Computed values

According to LAK, the titanium platinum tin silicide Ti₂Pt₂SnSi (P-4m2) has a unit cell volume of 112.5 Å³, a number of atoms in the cell of 6 and a volume per atom of 18.75 Å³.
According to HSEsol, intermetallic RbIn₄ (I4/mmm) has a unit cell volume of 297.1 Å³ and a number of atoms in the cell of 10.